DFT results

Holes in Hg2SeS (I-42d) was studied in r2SCAN + SOC (remark: The undoped crystal's own electrons and holes change the coefficient by 10 μV/K or more up to 10¹⁹ per cm³ at 300 K, up to 10²⁰ at 600 K and up to 10²⁰ at 900 K, and the second set's often at heavier doping and lower temperature too. Those values, of which some even have their sign reversed, hang on the gap, and on giving electrons and holes the same relaxation time. r2SCAN can close a real gap. HSE06 gives these bands a gap of 0.01 eV), where its S (900 K, doping 1e+18 cm⁻³) equals -28 uV/K, its S (900 K, doping 1e+19 cm⁻³) equals -2 uV/K, its S (900 K, doping 1e+20 cm⁻³) equals 179 uV/K and its S (900 K, doping 1e+21 cm⁻³) equals 131 uV/K.
Electrons as charge carriers in tetragonal LaAgOTe (P4/nmm) was studied in r2SCAN + SOC, where its S (900 K, doping 1e+18 cm⁻³) equals -790 uV/K, its S (900 K, doping 1e+19 cm⁻³) equals -592 uV/K, its S (900 K, doping 1e+20 cm⁻³) equals -394 uV/K and its S (900 K, doping 1e+21 cm⁻³) equals -200 uV/K.
Within HSE06 + SOC, electrons in MgSO4 (Pnma) is found to have a S (900 K, doping 1e+18 cm⁻³) of -548 uV/K, a S (900 K, doping 1e+19 cm⁻³) of -351 uV/K and a S (900 K, doping 1e+20 cm⁻³) of -167 uV/K.
Within r2SCAN + SOC, electrons as charge carriers in tetragonal KCuO (I4/mmm) is found to have a S (900 K, doping 1e+18 cm⁻³) of -676 uV/K, a S (900 K, doping 1e+19 cm⁻³) of -478 uV/K, a S (900 K, doping 1e+20 cm⁻³) of -283 uV/K and a S (900 K, doping 1e+21 cm⁻³) of -102 uV/K.
Within HSE06 + SOC, electrons as charge carriers in monoclinic CuBSeS (Cc) is found to have a S (900 K, doping 1e+18 cm⁻³) of -547 uV/K, a S (900 K, doping 1e+19 cm⁻³) of -352 uV/K, a S (900 K, doping 1e+20 cm⁻³) of -185 uV/K and a S (900 K, doping 1e+21 cm⁻³) of -94 uV/K.
Within r2SCAN + SOC, hole carriers in monoclinic Rb3VO(CO3)(O2)2 (Cm) (remark: The holes are so heavy that they may hop rather than move in bands, which the calculation assumes) is found to have a S (900 K, doping 1e+18 cm⁻³) of 800 uV/K, a S (900 K, doping 1e+19 cm⁻³) of 601 uV/K, a S (900 K, doping 1e+20 cm⁻³) of 402 uV/K and a S (900 K, doping 1e+21 cm⁻³) of 198 uV/K.
Electrons in PbGe(PO4)2 (C2/c) was studied in r2SCAN + SOC, where its S (900 K, doping 1e+18 cm⁻³) equals -662 uV/K, its S (900 K, doping 1e+19 cm⁻³) equals -464 uV/K, its S (900 K, doping 1e+20 cm⁻³) equals -271 uV/K and its S (900 K, doping 1e+21 cm⁻³) equals -106 uV/K.
Hole carriers in monoclinic MgSb4Se7 (C2/m) was studied in HSE06 + SOC, where its S (900 K, doping 1e+19 cm⁻³) equals 440 uV/K, its S (900 K, doping 1e+20 cm⁻³) equals 301 uV/K and its S (900 K, doping 1e+21 cm⁻³) equals 115 uV/K.
Within HSE06 + SOC, hole carriers in trigonal BTGS (P321) is found to have a S (900 K, doping 1e+18 cm⁻³) of 811 uV/K, a S (900 K, doping 1e+19 cm⁻³) of 613 uV/K, a S (900 K, doping 1e+20 cm⁻³) of 415 uV/K and a S (900 K, doping 1e+21 cm⁻³) of 218 uV/K.
Within HSE06 + SOC, electrons as charge carriers in cubic LiMgAuSn (F-43m) is found to have a S (900 K, doping 1e+18 cm⁻³) of -1 uV/K, a S (900 K, doping 1e+19 cm⁻³) of -1 uV/K, a S (900 K, doping 1e+20 cm⁻³) of -2 uV/K and a S (900 K, doping 1e+21 cm⁻³) of -6 uV/K.
Electrons as charge carriers in orthorhombic lead(II) sulfide (Pnma) was studied in r2SCAN + SOC (remark: The undoped crystal's own electrons and holes change the coefficient by 10 μV/K or more up to 10¹⁸ per cm³ at 900 K, and the second set's often at heavier doping and lower temperature too. Those values hang on the gap, and on giving electrons and holes the same relaxation time. r2SCAN usually makes a gap too narrow. HSE06 gives these bands a gap of 1.31 eV), where its S (900 K, doping 1e+18 cm⁻³) equals -632 uV/K, its S (900 K, doping 1e+19 cm⁻³) equals -459 uV/K, its S (900 K, doping 1e+20 cm⁻³) equals -273 uV/K and its S (900 K, doping 1e+21 cm⁻³) equals -128 uV/K.
Hole carriers in tetragonal Na5CuO2S (P4/mmm) was studied in r2SCAN + SOC (remark: The holes are so heavy that they may hop rather than move in bands, which the calculation assumes), where its S (900 K, doping 1e+18 cm⁻³) equals 858 uV/K, its S (900 K, doping 1e+19 cm⁻³) equals 660 uV/K, its S (900 K, doping 1e+20 cm⁻³) equals 461 uV/K and its S (900 K, doping 1e+21 cm⁻³) equals 263 uV/K.
Holes in Li2Ti6O13 (C2/m) was studied in HSE06 + SOC (remark: The holes are so heavy that they may hop rather than move in bands, which the calculation assumes), where its S (900 K, doping 1e+18 cm⁻³) equals 858 uV/K, its S (900 K, doping 1e+19 cm⁻³) equals 660 uV/K, its S (900 K, doping 1e+20 cm⁻³) equals 462 uV/K and its S (900 K, doping 1e+21 cm⁻³) equals 264 uV/K.
Within r2SCAN + SOC, electrons as charge carriers in monoclinic BaMg2Si2O7 (C2/c) is found to have a S (900 K, doping 1e+18 cm⁻³) of -530 uV/K, a S (900 K, doping 1e+19 cm⁻³) of -334 uV/K and a S (900 K, doping 1e+20 cm⁻³) of -152 uV/K.
Hole carriers in rhombohedral VFe4AlSi2 (R-3m) was studied in r2SCAN + SOC (remark: The undoped crystal's own electrons and holes change the coefficient by 10 μV/K or more up to 10¹⁸ per cm³ at 600 K and up to 10¹⁹ at 900 K, and the second set's often at heavier doping and lower temperature too. Those values hang on the gap, and on giving electrons and holes the same relaxation time), where its S (900 K, doping 1e+18 cm⁻³) equals 313 uV/K, its S (900 K, doping 1e+19 cm⁻³) equals 345 uV/K, its S (900 K, doping 1e+20 cm⁻³) equals 318 uV/K and its S (900 K, doping 1e+21 cm⁻³) equals 163 uV/K.
Within r2SCAN + SOC, electrons in SmCuPb (P63mc) (remark: The undoped crystal's own electrons and holes change the coefficient by 10 μV/K or more up to 10²¹ per cm³ at 300 K, up to 10²¹ at 600 K and up to 10²¹ at 900 K, and the second set's often at heavier doping and lower temperature too. Those values hang on the overlap, and on giving electrons and holes the same relaxation time. r2SCAN can close a real gap. In the DFT code and without spin-orbit coupling, HSE06 gives these bands no gap) is found to have a S (900 K, doping 1e+18 cm⁻³) of -36 uV/K, a S (900 K, doping 1e+19 cm⁻³) of -36 uV/K, a S (900 K, doping 1e+20 cm⁻³) of -39 uV/K and a S (900 K, doping 1e+21 cm⁻³) of -50 uV/K.